Calculated properties

We ran HSE06 on Br4I2K2Th (I4/mmm, #139) and found that its calculated smallest direct band-gap energy Eg,dir is 4.61 eV, its calculated Eg (with SOC) is 4.34 eV and its calculated SOC-corrected minimum direct gap is 4.34 eV.
When CaN4SrTi2 (P4mm, #99) is calculated with r²SCAN, the C11 is 187 GPa, the C12 is 173 GPa, the C13 is 79.6 GPa, the C33 is 210 GPa, the C44 is 53.2 GPa and the C66 is 131 GPa.
We ran r2SCAN shifted to the HSE06 gap on rubidium fluoroborate (Pnma, #62) and found that its static refractive index n(0) is 1.36, its clamped-ion dielectric permittivity ε(∞) is 1.85, its real part of the complex refractive index at 589 nm is 1.36, its zero-frequency electronic birefringence Δn(0) is 0.002, its optical anisotropy Δn (589 nm) is 0.002 and its Abbe coefficient is 140. Experiment gives it a refractive index of 1.333 (at 589 nm).
We ran PET-OMat-S (machine-learned potential) on IrO6PdSr (P312, #149) (remark: without LO-TO splitting) and found that its highest-frequency Γ mode without LO–TO splitting is 649 cm-1.
We ran r2SCAN+rVV10 with HSE06 band edges on Ga vacancy in InGaAlSb3 (Imm2) and found that its (2-/3-) triple acceptor level above the valence band is 0.56 eV and its (2-/3-) triple acceptor level below the conduction band is 0.38 eV.
We ran r²SCAN on SrCa2N2 (P-3m1) and found that its ratio of bulk to shear moduli (K/G) is 2.18, its longitudinal wave velocity is 5.67 km s⁻¹, its shear wave velocity is 3.03 km s⁻¹, its mean sound speed is 3.38 km s⁻¹, its θD is 381 K and its theoretical minimum κL is 0.93 W/(m·K).
We ran r²SCAN on AuGe2La5 (I4/mcm, #140) and found that its average volume per atom is 28.6 Å³ per atom.
When C2Nb3Zn (P63/mmc, #194) is calculated with r²SCAN, the CIELAB lightness L* is 80, the CIE a* is 1, the CIELAB b* is 4 and the CIELAB chroma C* is 4.
When AuPtSn2 (P-3m1, #164) is calculated with r²SCAN, the Fermi-level density of states g(EF) in the presence of SOC is 0.45 per eV per atom.
We ran r²SCAN on Al7Hf6 (R-3m, #166) and found that its magnetic moment is 0.00 Bohr magnetons per atom.
We ran r²SCAN on Ti2Co3Ge2 (R3m) and found that its magnetic moment is 0.14 Bohr magnetons per atom.
When Ni7P4Sc3 (C2/m, #12) is calculated with r²SCAN (remark: metallic, and in good metals electrons carry most of the heat), the ratio of bulk to shear moduli (K/G) is 1.80, the longitudinal wave velocity is 6.96 km s⁻¹, the shear wave velocity is 3.93 km s⁻¹, the mean sound speed is 4.37 km s⁻¹, the θD is 559 K and the theoretical minimum κL is 1.5 W/(m·K).
We ran r2SCAN+rVV10 on Ag3Br7Re (Cm, #8) and found that its zz component of the Re electric-field-gradient tensor in its principal axis system is 1.60 ×10²¹ V/m², its electric field gradient asymmetry η at the rhenium nucleus is 0.90, its absolute value of the nuclear quadrupole coupling constant of rhenium is 75.3 MHz and its highest-frequency Re NQR line is 20.2 MHz.
We ran r²SCAN on Bi2BrO4Y (P4/mmm, #123) and found that its lattice vibrational free energy at 50 K is 47 meV atom⁻¹, its lattice vibrational free energy at 100 K is 44 meV atom⁻¹, its lattice vibrational free energy at 200 K is 28 meV atom⁻¹, its lattice vibrational free energy at 298 K is 4 meV atom⁻¹, its lattice vibrational free energy at 600 K is -111 meV atom⁻¹ and its lattice vibrational free energy at 1000 K is -320 meV atom⁻¹.
When AlBHfTi2 (P4/mmm, #123) is calculated with r²SCAN, the frequency of the lowest Γ-point optical mode (negative values denote imaginary frequencies) is 164.0 cm-1.
We ran HSE06 on Ge2I6Pb (R-3m, #166) and found that its calculated smallest direct band-gap energy Eg,dir is 2.54 eV, its calculated Eg (with SOC) is 2.28 eV and its calculated SOC-corrected minimum direct gap is 2.28 eV.
We ran r2SCAN+rVV10 on the cubic LaN(100)/trigonal BaMg2P2(0001) interface and found that its work per unit area to separate the interface into two free surfaces is 1.29 J/m^2, its minimum atom–atom distance between film and substrate is 2.10 Å and its interfacial dipole shift is -1.01 eV.
We ran r²SCAN on a neutral oxygen vacancy in NbO4Ru (I41md, #109) (O-rich growth, Wyckoff site 8b at x = 0, y = 0.2, z = 0.74) and found that its ΔEf without atomic relaxation is 5.25 eV and its change in net magnetic moment is 0.0 μB.
When Ba2CeUO6 (C2/m) is calculated with r2SCAN+U, the calculated smallest direct band-gap energy Eg,dir is 1.22 eV and the calculated Eg (with SOC) is 0.95 eV.
We ran r2SCAN+rVV10 on FRhS (P3m1, #156) (T = 600 K) and found that its single-grain lattice thermal conductivity κl (a axis, 100 nm grain) is 17 W/(m·K), its intragrain lattice thermal conductivity along b for a grain size of 100 nm is 17 W/(m·K) and its lattice thermal conductivity along the c axis within a single 100 nm grain is 0.98 W/(m·K).
We ran r2SCAN+rVV10 with HSE06 band edges on a hydrogen interstitial defect in CdSe4Zn3 (Amm2, #38) and found that its (+/-) transition level above the valence band is 1.36 eV and its (+/-) transition level below the conduction band is 0.67 eV.
We ran HSE06 on GaNiRhZn (F-43m, #216) and found that its DOS near EF (about ±0.2 eV) is 0.349 states/eV per atom and its mean magnitude of the group velocity on the Fermi surface is 6.036 10⁵ m/s.
When B4Ir2Rh3Y2 (Fmmm, #69) is calculated with r²SCAN, the E_f is -0.79 eV per atom.
When Ba2SnTe3 (C2/c) is calculated with r2SCAN+SOC, the valence-band spin splitting Δv is 0.00 meV, the valence-band spin-splitting coefficient α is 0.00 eV Å, the energy separation of the spin-split conduction bands is 0.00 meV and the linear spin-splitting coefficient of the conduction band is 0.00 eV Å.